At the r2SCAN level, Ru2AlB2 [I4/mmm] shows a wavelength at the reflectance minimum of 720 nm and a minimum reflectance of the dip of 23 %. According to r2SCAN, La2Pt4AlGe3 [P-4m2] has a wavelength at the reflectance minimum of 530 nm and a minimum reflectance of the dip of 40 %. According to r2SCAN, lithium-intercalated graphite (LiC6) has a wavelength at the reflectance minimum of 420 nm and a minimum reflectance of the dip of 6 %. At the r2SCAN level, ScZr2Ni3 [#123] shows a wavelength at the reflectance minimum of 480 nm and a minimum reflectance of the dip of 40 %. According to r2SCAN, SrMg2Cd4 [#139] has a wavelength at the reflectance minimum of 400 nm and a minimum reflectance of the dip of 71 %. According to r2SCAN, Mn8N [#139] has a wavelength at the reflectance minimum of 480 nm and a minimum reflectance of the dip of 37 %. At the r2SCAN+rVV10 level, Fr2TlBr4 [#139] shows a wavelength at the reflectance minimum of 460 nm and a minimum reflectance of the dip of 7 %. At the r2SCAN+rVV10 level, Y2Bi [#139] shows a wavelength at the reflectance minimum of 580 nm and a minimum reflectance of the dip of 34 %. According to r2SCAN, Mg3Au2Ga3 [Cmcm] has a wavelength at the reflectance minimum of 530 nm and a minimum reflectance of the dip of 61 %. At the r2SCAN level, MgIn [#51] shows a wavelength at the reflectance minimum of 660 nm and a minimum reflectance of the dip of 76 %. According to r2SCAN, ErMgPd [P-62m] has a wavelength at the reflectance minimum of 390 nm and a minimum reflectance of the dip of 38 %. At the r2SCAN level, AgSb2As [#99] shows a wavelength at the reflectance minimum of 450 nm and a minimum reflectance of the dip of 71 %. At the r2SCAN level, Mg8RuIr2 [Immm] shows a wavelength at the reflectance minimum of 400 nm and a minimum reflectance of the dip of 51 %. At the r2SCAN level, La8NiIr3Au4 [#166] shows a wavelength at the reflectance minimum of 500 nm and a minimum reflectance of the dip of 37 %. At the r2SCAN level, Sc2Pt3Al [#166] shows a wavelength at the reflectance minimum of 570 nm and a minimum reflectance of the dip of 48 %. According to r2SCAN, BaCo2GeP [#107] has a wavelength at the reflectance minimum of 500 nm and a minimum reflectance of the dip of 31 %. At the r2SCAN level, Y3PdIn2Al3 [P-62m] shows a wavelength at the reflectance minimum of 420 nm and a minimum reflectance of the dip of 47 %. According to r2SCAN, Ca2Pd3Sb4 [#139] has a wavelength at the reflectance minimum of 430 nm and a minimum reflectance of the dip of 33 %. According to r2SCAN, Zr2RhAu [#123] has a wavelength at the reflectance minimum of 420 nm and a minimum reflectance of the dip of 35 %. At the r2SCAN level, ordered LaGe0.5Si1.5 [#44] shows a wavelength at the reflectance minimum of 440 nm and a minimum reflectance of the dip of 46 %. At the r2SCAN level, SrCa2Pt2 [#36] shows a wavelength at the reflectance minimum of 440 nm and a minimum reflectance of the dip of 33 %. According to r2SCAN, Zr2AuIn [#123] has a wavelength at the reflectance minimum of 410 nm and a minimum reflectance of the dip of 43 %. According to r2SCAN, Ca2RuAl3 [R-3m] has a wavelength at the reflectance minimum of 720 nm and a minimum reflectance of the dip of 52 %. According to r2SCAN, BaMg5Cu2 [Immm] has a wavelength at the reflectance minimum of 400 nm and a minimum reflectance of the dip of 60 %. According to r2SCAN, Ca2AgZn16 [#160] has a wavelength at the reflectance minimum of 600 nm and a minimum reflectance of the dip of 66 %. At the r2SCAN level, HfZr3Bi2As2 [#156] shows a wavelength at the reflectance minimum of 520 nm and a minimum reflectance of the dip of 45 %. At the r2SCAN level, Ba2PdPt3Al4 [P-4m2] shows a wavelength at the reflectance minimum of 400 nm and a minimum reflectance of the dip of 29 %. At the r2SCAN level, Ti8C5O3 [#166] shows a wavelength at the reflectance minimum of 470 nm and a minimum reflectance of the dip of 30 %. At the r2SCAN level, Ag4SeF3 [#139] shows a wavelength at the reflectance minimum of 550 nm and a minimum reflectance of the dip of 11 %. At the r2SCAN level, Sr5Mg4Ga [#123] shows a wavelength at the reflectance minimum of 660 nm and a minimum reflectance of the dip of 53 %. According to r2SCAN, Zn2GaSiAs4 [#121] has a wavelength at the reflectance minimum of 670 nm and a minimum reflectance of the dip of 17 %. At the r2SCAN level, La2MgZn4Si3 [#115] shows a wavelength at the reflectance minimum of 650 nm and a minimum reflectance of the dip of 50 %.